DFT results

Task: estimate the r²SCAN result for LaRuIn5 (P4/mmm, No. 123).
Answer: unit cell volume (7 atoms) 169.9 Å³

Q: What does r²SCAN give for CsIBrF (I4/mmm, No. 139)?
A: The unit cell volume (Z = 4) is 574.9 Å³ and the volume per atom is 35.93 Å³.

Task: estimate the HSE06+D3 result for Fe2B2O5 (P-1) (remark: D3 may have made this false).
Answer: unit cell volume 177.7 Å³ and number of formula units Z 2

Task: estimate the rev-vdW-DF2 result for CaSnZnO3 (P4mm, No. 99).
Answer: unit cell volume 187.3 Å³ and number of atoms in the cell 12

Task: estimate the PBEsol result for zinc-blende ZnS.
Answer: unit cell volume (Z = 4) 153.9 Å³

Task: estimate the HSE06 result for CaMg3Ti4O12 (Pm, No. 6).
Answer: unit cell volume 203.4 Å³, number of formula units Z 1 and volume per atom 10.17 Å³

Q: What does r²SCAN give for ZnSeF (C2, No. 5)?
A: The unit cell volume is 251.9 Å³ and the number of atoms in the cell is 12.

Task: estimate the PET-MAD-S 1.6 (machine-learned potential) result for orthorhombic Ni2Si.
Answer: unit cell volume 127.2 Å³ and number of formula units Z 4

Task: estimate the HSE06+D3 result for layered perovskite Nd2Ti2O7.
Answer: unit cell volume 527.6 Å³ and number of atoms in the cell 44

Task: estimate the MACE-MPA-0 (machine-learned potential) result for AuAgPd6In4 (P3m1, No. 156).
Answer: unit cell volume (12 atoms) 212.5 Å³

Task: estimate the PET-OMat-S (machine-learned potential) result for TaNb2P3 (P-6m2, No. 187).
Answer: unit cell volume 96.70 Å³ and number of formula units Z 1

Q: What does r2SCAN+rVV10 give for Sb3AsTe3 (R-3m, No. 166)?
A: The unit cell volume (hexagonal axes) is 1284 Å³, the number of atoms in the cell is 42 and the volume per atom is 30.56 Å³.

Q: What does r2SCAN+D4 give for GaAlTe2 (Cm, No. 8)?
A: The unit cell volume is 751.2 Å³ and the number of formula units Z is 6.

Q: What does r²SCAN give for Pt2NiCuAl2 (R3m, No. 160)?
A: The unit cell volume (hexagonal axes) is 289.7 Å³ and the number of formula units Z is 3.

Q: What does PBEsol give for Ti16Ga7C8Cl (P-6m2)?
A: The unit cell volume (32 atoms) is 423.7 Å³.

Task: estimate the r²SCAN result for NaCaBO3 (C2/m, No. 12).
Answer: unit cell volume (24 atoms) 295.7 Å³